Simulation summary

* V2CSb [No. 194]: r²SCAN conventional cell volume 108.4 Å³, number of formula units Z 2
* defect chalcopyrite CdGa2S4 [I-4]: revPBE cell volume V (14 atoms) 343.0 Å³
* Ni4PdAgIn6 [No. 10]: PET-OMat-S (machine-learned potential) unit cell volume (Z = 1) 229.3 Å³
* Ga2SeSTe [Cc]: LDA unit cell volume (Z = 4) 516.5 Å³
* PdRuGe [No. 194]: MS1 unit-cell volume 84.61 Å³, number of formula units Z 2
* Mn3Al2Si [No. 65]: PBEsol unit cell volume 145.7 Å³, number of formula units Z 2
* Cd2Hf2Pt3 [No. 8]: r²SCAN conventional cell volume (14 atoms) 266.9 Å³
* CsAcSe2 [P63/mmc]: HSEsol conventional cell volume (Z = 2) 299.1 Å³
* Li2SnS3 [C2/c]: r²SCAN volume of the unit cell 876.0 Å³, number of formula units Z 8
* CaCuAl [Pnma]: PET-OMat-S (machine-learned potential) volume of the conventional unit cell (Z = 4) 240.2 Å³
* ZnS [No. 181]: PET-MAD-S 1.6 (machine-learned potential) unit-cell volume 106.4 Å³, number of atoms in the cell 6
* FePSe [No. 14]: r²SCAN cell volume (12 atoms) 174.5 Å³
* In2Ga2SSe3 [No. 156]: PBE+D3(BJ) cell volume V 208.1 Å³, number of atoms in the cell 8, volume per atom 26.01 Å³
* LaScPt2Zn [No. 119]: PET-OMAD-S (machine-learned potential) unit cell volume 203.8 Å³, number of formula units Z 2, volume per atom 20.38 Å³
* V2CN [P-6m2]: optB88-vdW unit-cell volume (4 atoms) 41.42 Å³
* IrNiSi4 [R-3m]: LDA unit-cell volume (hexagonal axes) 250.6 Å³, number of formula units Z 3